Computed values

Compound  Space group  System  Theory  Remark  Result
ThCr2Si2-type BaPd2As2  -  -  PBEsol  -  frequency of the lowest Γ-point optical mode (negative values denote imaginary frequencies) -32.72 cm-1
ZrTe  P-6m2, no. 187  under uniaxial strain of +2.4% in the [0001] direction  PBEsol  doubtful  density of electronic states g(E) within roughly 0.2 eV on either side of the Fermi level 0.128 states/eV per atom
TiCu2In  Fm-3m, no. 225  fixed TiCu2Al cell  LDA  -  B0 232 GPa
RbAgPo  Pnma, no. 62  -  r²SCAN+rVV10  -  B0 31 GPa
CaZnPF  R-3m, no. 166  -  r2SCAN  -  net magnetic moment μ 0.0 μ_B/atom
ZnSiAsBi  R3m, no. 160  -  vdW-DF-C09  doubtful: it includes the strain energy of another functional's geometry  formation enthalpy 0.1 eV per atom
Sr3Ir4Sn4  I-43m, no. 217  -  r2SCAN  -  density ρ 9.37 g/cm^3; cohesive energy of the solid 4.85 eV per atom; Fermi-level density of states 0.69 per eV per atom
ordered Ge0.75Si0.25  P3m1, no. 156  (0001) biaxial strain, ε = -3%  r2SCAN  -  out-of-plane strain normal to (0001) 0.847 %
HfTiN2Cl2  P2_1/m, no. 11  gap: HSE06, wavelength: 450, thickness: 500  an independent-particle absorption spectrum (r²SCAN+rVV10, shifted to HSE06's gap)  -  calculated optical absorption edge minus bandgap 0.00 eV; real part of the complex refractive index at 450 nm 2.60; double refraction for 450 nm light 0.752
ScOs2B2  Fddd, no. 70  -  r2SCAN  -  density ρ 10.81 g/cm^3; energy relative to competing phases 139 meV/atom; cohesive energy of the solid 6.98 eV per atom; Fermi-level density of states 0.28 per eV per atom
Cd2SiO4  Fddd, no. 70  -  a calculation of effective masses (r²SCAN on HSE06's structure, without spin-orbit coupling)  -  minimum eigenvalue of the hole effective-mass tensor 3.19 m_e; mh* along the heaviest direction 4.45 m_e; energy separation between the highest and second-highest valence bands at the VBM k-point 0.11 eV; minimum energy separation to the next conduction band for states near the CBM 3.61 eV; smallest energy separation to the next band among states near the valence band maximum 0.00 eV
ordered Sc0.5Ga0.5N  P3m1, no. 156  -  PBEsol  -  frequency of the lowest Γ-point optical mode (negative values denote imaginary frequencies) 145.9 cm-1; isotropic average of the lattice thermal conductivity tensor at 300 K 46.92 W/mK; phonon thermal conductivity κph in the plane normal to c at 300 K 51.81 W/mK; κL,c(300 K) 37.13 W/mK; mean phonon thermal conductivity κph at 300 K, excluding phonon-isotope scattering 48.27 W/mK
LiCuUO4  Imma, no. 74  -  r2SCAN  -  net magnetic moment μ 0.0 μ_B/atom
AlB2N3  I-4m2, no. 119  -  HSE06@PBE  -  calculated band gap 4.5 eV
Tl(PF6)Ar2  Fm-3m, no. 225  -  r2SCAN  -  electronic part of the relative permittivity at the r²SCAN level 2.06
BeO  Pbca, no. 61  temperature: 300, bands: hse06, carriers: holes, doping: 19  strained cells' stresses (r²SCAN)  -  longitudinal elastic constant supplied to AMSET 401 GPa